Computed values

Within r2SCAN+U, cubic perovskite RbUO₃ is found to have a unit cell volume (Z = 1) of 81.55 Å³ and a volume per atom of 16.31 Å³.
TaMoCo5Pt (Amm2) was studied in EAM (force field) (remark: doubtful: it relaxed to a cell whose proportions differ from the given one's by over 8%), where its unit cell volume (Z = 2) equals 203.5 Å³.
Within MACE-MPA-0 (machine-learned potential), BaSnZnSb2 (Cmc21) is found to have a unit cell volume of 635.1 Å³ and a number of atoms in the cell of 20.
Within r2SCAN+rVV10, Ag1 Cl5 Zr1 (C2/c) is found to have a unit cell volume (Z = 4) of 707.6 Å³.
Within DFT (LDA), ordered HgSe₀.₂₅S₀.₇₅ (P-43m) is found to have a unit cell volume of 204.7 Å³ and a number of atoms in the cell of 8.
Al2 As4 In3 N1 (Imm2) was studied in SevenNet-l3i5 (machine-learned potential), where its unit cell volume (Z = 2) equals 477.2 Å³.
Ca1 F6 Pb1 (Fm-3m) was studied in SevenNet-l3i5 (machine-learned potential), where its unit cell volume equals 663.3 Å³, its number of formula units Z equals 4 and its volume per atom equals 20.73 Å³.
Within RPBE, ordered Ba₀.₅Sr₀.₅HfO₃ (Pmm2) is found to have a unit cell volume of 148.3 Å³ and a number of atoms in the cell of 10.